{"formula": "BaCaMgSbAs", "sg": "Cmc2_1, No. 36", "xc": "r2SCAN and r2SCAN+rVV10", "electronic part of the relative permittivity (εel)": 8.52, "ionic dielectric constant": 8.06, "refractive index n": 2.92, "refractive index anisotropy (Δn)": 0.070, "reflectivity below the band gap": 0.240, "electronic polarizability [Å³ per formula unit]": 26.0}
{"formula": "LuAsO4", "sg": "I41/amd", "xc": "DFT (r2SCAN)", "electronic part of the relative permittivity (εel)": 3.43, "ionic dielectric constant": 6.06, "refractive index n": 1.85, "refractive index anisotropy (Δn)": 0.118, "reflectivity below the band gap": 0.089, "electronic polarizability [Å³ per formula unit]": 8.06}
{"formula": "alpha-Co2P2O7", "sg": "P2_1/c, No. 14", "xc": "r2SCAN+U and HSE06", "electronic part of the relative permittivity (εel)": 3.01, "ionic dielectric constant": 4.45, "refractive index n": 1.73, "refractive index anisotropy (Δn)": 0.045, "reflectivity below the band gap": 0.072, "electronic polarizability [Å³ per formula unit]": 11.6}
{"formula": "BaSi2O5", "sg": "Pnma, No. 62", "expt.": "refractive index 1.617 (sanbornite (β, orthorhombic), at 589 nm, single value for biaxial crystal)", "xc": "hybrid DFT (HSE06)", "electronic part of the relative permittivity (εel)": 2.50, "refractive index n": 1.58, "refractive index anisotropy (Δn)": 0.027, "reflectivity below the band gap": 0.051, "electronic polarizability [Å³ per formula unit]": 10.1}
{"formula": "In2(CN2)3", "sg": "R-3c, No. 167", "xc": "DFT (r2SCAN)", "electronic part of the relative permittivity (εel)": 3.82, "ionic dielectric constant": 5.11, "refractive index n": 1.95, "refractive index anisotropy (Δn)": 0.583, "reflectivity below the band gap": 0.104, "electronic polarizability [Å³ per formula unit]": 17.9}
{"formula": "C16H14FeN6S4", "sg": "P-1", "xc": "hybrid DFT (HSE06)", "electronic part of the relative permittivity (εel)": 3.10, "refractive index n": 1.76, "refractive index anisotropy (Δn)": 0.169, "reflectivity below the band gap": 0.076, "electronic polarizability [Å³ per formula unit]": 47.4}
{"formula": "BaCl2·H2O", "sg": "Pnma", "xc": "DFT (r2SCAN)", "electronic part of the relative permittivity (εel)": 2.78, "ionic dielectric constant": 5.95, "refractive index n": 1.67, "refractive index anisotropy (Δn)": 0.008, "reflectivity below the band gap": 0.063, "electronic polarizability [Å³ per formula unit]": 10.1}
{"formula": "Cr3V(PO4)6", "sg": "P1", "xc": "hybrid DFT (HSE06)", "electronic part of the relative permittivity (εel)": 5.30, "refractive index n": 2.30, "refractive index anisotropy (Δn)": 0.219, "reflectivity below the band gap": 0.156, "electronic polarizability [Å³ per formula unit]": 58.8}